{"formula": "Co3 Ge4 Mn1 Y2", "sg": "P-4m2, no. 115", "xc": "DFT-r2SCAN", "ΔHf [eV per atom]": -0.51}
{"formula": "AlB2 (0001) [P6/mmm] on top of W (111) [Im-3m]", "xc": "r2SCAN+rVV10", "work of separation W_sep [J/m²]": 4.35, "d_min (film–substrate) [Å]": 2.54, "contact potential difference Φ(AlB2) − Φ(W) [eV]": 0.288}